Simulation summary

Q: What does r²SCAN give for Al2CuMo (space group No. 123) (biaxially strained by -2.4% in the (100) plane)?
A: The reflectivity at 589 nm is 43.86 %, the RI at 589 nm is 3.261, the extinction coefficient at 589 nm is 2.253, the RI at 193 nm is 2.466 and the extinction coefficient at 193 nm is 2.415.

Q: What does EV93 give for GaZnAg6 (space group No. 187)?
A: The reflectivity at 589 nm is 81.13 %, the RI at 589 nm is 0.924, the extinction coefficient at 589 nm is 3.986, the RI at 193 nm is 1.048 and the extinction coefficient at 193 nm is 1.392.